DFT results

Within r2SCAN, V15Rh (space group Pm-3m) is found to have an elastic constant C$_{11}$ of 287 GPa, an elastic constant C$_{12}$ of 131 GPa and an elastic constant C$_{44}$ of 35.9 GPa.
monoclinic Mo$_{4}$V (space group C2/m, monoclinic) was studied in r2SCAN, where its elastic constant C$_{11}$ equals 393 GPa, its elastic constant C$_{12}$ equals 184 GPa, its elastic constant C$_{13}$ equals 202 GPa, its elastic constant C$_{22}$ equals 401 GPa, its elastic constant C$_{23}$ equals 190 GPa and its elastic constant C$_{33}$ equals 386 GPa.